Q: What does r2SCAN give for a neutral Cu vacancy in YCu4Zn2 (I4/mmm) (28-atom cell)?
A: The density of states within about 0.4 eV of the Fermi level is 0.413 states/eV per atom.

Q: What does r2SCAN give for Sc₂Mn₂CoGa (C2/m)?
A: The bulk modulus is 94 GPa.

Task: estimate the r2SCAN result for LuFe4B (P6/mmm).
Answer: bulk modulus 161 GPa

Q: What does r2SCAN give for SrZrGe2O7 (C2) (at 300 K)?
A: The frequency below which heat is carried (50%) is 85 cm-1 and the frequency below which heat is carried (90%) is 287 cm-1.

Q: What does r2SCAN give for Ti2Rh2Sn (P4/mbm)?
A: The field gradient Vzz (Sn) is 8.86 ×10²¹ V/m² and the field gradient's asymmetry (Sn) is 0.00.

Task: estimate the HSE06 result for a Ge_Al center in melt-quenched amorphous La₂₀Al₂₀O₆₀ (remark: this method missed its lab check; a learned potential made the glass).
Answer: standard deviation over sites of the vertical level above valence band (charge 0 to +1) 0.25 eV, standard deviation over sites of the vertical level above valence band (charge 0 to -1) 0.23 eV and standard deviation over sites of the vertical level above valence band (charge -1 to 0) 0.28 eV

Q: What does r2SCAN+rVV10 with HSE06 band edges give for a N_Se center in BaB₂Se₄ (Cc) (on the 4a site, fractional coordinates 0.31, 0.05, 0.79) (remark: further charges may be stable)?
A: The unpaired electrons (charge 0) is 1 and the unpaired electrons (charge -1) is 0.00.

Q: What does r2SCAN+rVV10 with HSE06 band edges give for PtSe2 on SnS2 (remark: this method failed a lab check: barrier for holes)?
A: The hole barrier from the lower sheet into the upper is -1.532 eV.

Q: What does r2SCAN with HSE06 band edges give for a Cl_O center in calcium oxide (in the growth environment that most promotes this defect) (remark: further charges may be stable)?
A: The formation energy with Fermi level at valence band top (charge +1) is -2.44 eV and the formation energy with Fermi level at valence band top (charge 0) is 2.83 eV.

Task: estimate the r2SCAN+rVV10 result for LaIn₂SnTe₄ (P2/m).
Answer: colour CIELAB (L*) 74, colour CIELAB (a*) 3, colour CIELAB (b*) -2 and colour CIELAB (C*) 4

Q: What does r2SCAN give for CaScPt (Pnma)?
A: The elastic constant (C11) is 96.7 GPa, the elastic constant (C12) is 51.8 GPa, the elastic constant (C13) is 50.6 GPa, the elastic constant (C22) is 96.2 GPa, the elastic constant (C23) is 63.3 GPa and the elastic constant (C33) is 99.5 GPa.

Q: What does HSE06 give for the Zn_Al–Hf_Al complex in α-alumina (R-3c) (remark: Hf_Al–Zn_Al(-2) is lower with its parts further apart)?
A: The net spin moment (charge -2) is 0 μB.

Task: estimate the r2SCAN+U result for MnPtO₃ (R3c).
Answer: largest atomic moment 4.07 μB, magnetisation 0.00 T and lead of parallel spins over the best other order -30 meV per magnetic atom

Q: What does r2SCAN give for Sc₅MoN₆ (C2/m)?
A: The elastic constant (C11) is 446 GPa, the elastic constant (C12) is 109 GPa, the elastic constant (C13) is 110 GPa, the elastic constant (C22) is 446 GPa, the elastic constant (C23) is 109 GPa and the elastic constant (C33) is 448 GPa.

Q: What does r2SCAN give for GdPt₂In (P6₃/mmc)?
A: The permittivity at 633 nm (ε1) is -3.4 and the permittivity at 633 nm (ε2) is 12.

Task: estimate the r2SCAN result for Pd6SiAs2 (P-62m) (remark: metallic, and in good metals electrons carry most of the heat).
Answer: bulk over shear modulus 4.52, longitudinal sound speed 4.62 km/s, transverse sound speed 1.91 km/s, mean sound speed 2.16 km/s, Debye temperature 261 K and minimum lattice thermal conductivity 0.77 W/(m K)

Task: estimate the r2SCAN result for Mg₂CrAu (Fm-3m).
Answer: net magnetic moment 0.00 μB/atom

Q: What does r2SCAN+rVV10 give for CmIBr₂ (C2/m)?
A: The sizes of spin moments (with spin-orbit coupling, Cm) is 6.57 μB.

Q: What does HSEsol give for CaPdSn₂ (Cmcm) (using the BaPdSn₂ cell parameters)?
A: The calculated band gap is 0.00 eV.

Task: estimate the r2SCAN result for La₄ZrN₅ (I4).
Answer: width of hyperbolic range 0.00 eV and mean interband ε2 from 800 to 2500 nm 2.7

Task: estimate the PET-OMat-S+D3(BJ) (machine-learned potential) result for ZnCd₅SeSTe₄ (P3m1) (2/2 superlattice).
Answer: formation energy -0.42 eV/atom

Q: What does r2SCAN+rVV10 give for a (001) slab of Cu₃ZnTi₂₄Se₄₈Br (Pm)?
A: The surface energy is 0.05 J/m2.

Task: estimate the PBEsol with the coupling to phonons result for BaPd2In3 (Cmcm).
Answer: Sommerfeld coefficient γ 10.35 mJ/(mol K²)

Task: estimate the r2SCAN result for Sr3Ir7Ga2 (R-3m).
Answer: absorption of a small sphere in water (400 to 700 nm) 16 μm²/μm³ and absorption of a small sphere in water (700 to 1350 nm) 3.3 μm²/μm³

Task: estimate the PBEsol+DMFT at 600 K with a fixed double counting, paramagnetic result for Tc₃MnRu₃B₃ (P6₃mc) (double counting: fixed, kelvin: 600).
Answer: paramagnet's gap by DMFT 0.0 eV, mass enhancement by DMFT 1.40, electronic heat capacity coefficient γ by DMFT, per formula unit 37.2 mJ/(mol K²), paramagnet's largest lasting local moment along one axis by DMFT 1.00 μB and largest instantaneous local moment along one axis by DMFT 2.21 μB

Task: estimate the PBEsol result for CuGeNO (Pmc2₁) (remark: doubtful).
Answer: static dielectric constant 9.0

Task: estimate the r2SCAN result for Rb2Li14Sn3O14 (Immm).
Answer: nearest neighbours (Li–O) 1.88 Å, nearest neighbours (Sn–O) 2.05 Å and nearest neighbours (Rb–O) 3.02 Å

Q: What does r2SCAN+rVV10 give for melt-quenched amorphous C₅₀Si₅₀ (ρ = 2.591 g/cm³) (remark: a learned potential made the glass)?
A: The Young's modulus is 244.910 GPa, the mean bond length is 1.940 Å, the formation energy is 0.224 eV/atom and the pressure is -13.326 GPa.

Task: estimate the r2SCAN result for BiCu₂O₄ (I4₁/a).
Answer: rms displacement along one axis at 298 K (Bi) 0.081 Å, rms displacement along one axis at 298 K (Cu) 0.072 Å and rms displacement along one axis at 298 K (O) 0.088 Å

Task: estimate the r2SCAN result for TlAlO₂ (R32).
Answer: distance to the next valence band 0.83 eV

Q: What does r2SCAN give for Ag₃ReBr₂F₆ (C2/m)?
A: The quadrupole coupling size (Br) is 120 MHz and the highest NQR line (Br) is 63.9 MHz.

Task: estimate the r2SCAN+rVV10 result for C12H20N2O2 (C2/c).
Answer: volume 7.8 Å³/atom